Ba2GeO4 (I4/mmm) by DFT (LDA) => computed band gap 2.54 eV
Ca$_{2}$IrSi (Amm2) by DFT-r2SCAN => colour CIELAB (L*) 78, colour CIELAB (a*) 3, colour CIELAB (b*) 3, colour CIELAB (C*) 4
VH$_{2}$ (111)/ZnAs$_{2}$ (010) stack by r²SCAN+rVV10 => shortest distance across 2.22 Å, interface dipole 0.0195 eV
Dy2Au2In (P4/mbm) by DFT-r2SCAN => interband ε2 (0.5 eV) 56, interband ε2 (0.75 eV) 50, interband ε2 (1 eV) 38, interband ε2 (1.25 eV) 30, interband ε2 (1.5 eV) 25, interband ε2 (2 eV) 12
CaEu$_{4}$F$_{10}$ (Immm) by DFT-r2SCAN => energy above hull 9 meV/atom, cohesive energy 5.42 eV/atom, density 5.90 g/cm³
chromium disilicide (CrSi$_{2}$) (I4/mmm) by DFT-r2SCAN => reflectance (450 nm) 50 %, reflectance (550 nm) 45 %, reflectance (633 nm) 44 %, reflectance (650 nm) 44 %
cadmium metagermanate perovskite, (100) surface plane, 10.6 Å film by DFT (LDA) => surface electron affinity 5.14 eV
holmium tritelluride (HoTe$_{3}$) (Cmcm) by DFT-r2SCAN => plasma energy 5.9 eV, root mean square Fermi speed 1.47 ×10⁶ m/s, coupling weighted logarithmic mean phonon energy 9.3 meV, coupling weighted root mean square phonon energy 11 meV, lambda times mean square phonon energy 69 meV², phonon energy below which half of lambda lies 9.9 meV
NaPuBe$_{2}$H$_{8}$ (P$\bar{3}$) by DFT-r2SCAN => net moment 0.42 μB/atom
thallium(I) hexafluoroarsenate (TlAsF$_{6}$) (R$\bar{3}$) by r²SCAN+rVV10 => largest acousto-optic figure of merit for longitudinal sound 19.69 10⁻¹⁵ s³/kg, largest Brillouin figure n⁷p²/ρv 168.4 10⁻⁹ m² s/kg, change of the mean refractive index with pressure 20.27 10⁻³ per GPa
Ac$_{3}$Al$_{4}$Sn$_{2}$ (C2/m) by DFT-r2SCAN => states at the Fermi level 0.32 per eV per atom
Ge$_{31}$TcTe$_{8}$Se$_{24}$ (R3m) by r²SCAN+rVV10 => density 5.63 g/cm³, energy above competing phases 102 meV/atom, cohesive energy 3.51 eV/atom, states at Fermi level 0.00 per eV per atom
Ti$_{2}$CrNiIr$_{2}$Al$_{2}$ (P$\bar{4}$m2) by DFT-r2SCAN => mean Bader basin volume (Ti) 9.1 Å³, mean Bader basin volume (Cr) 12.8 Å³, mean Bader basin volume (Ni) 14.2 Å³, mean Bader basin volume (Ir) 26.4 Å³, mean Bader basin volume (Al) 5.9 Å³
LaInF$_{6}$ (Fm$\bar{3}$m), (100) surface plane, outermost layer F, subsurface LaInF$_{4}$ by DFT-r2SCAN => filled surface states above valence top 1.68 eV, tensile surface stress averaged over directions 0.2 N/m
SmTl$_{2}$Cl$_{5}$ (Pnma) by r²SCAN+rVV10 => volume 27.4 Å³/atom
SrSc$_{4}$Te$_{6}$ (Cmcm) by r²SCAN+rVV10 => resistivity times mean free path along worst axis 240 ×10⁻¹⁶ Ω m²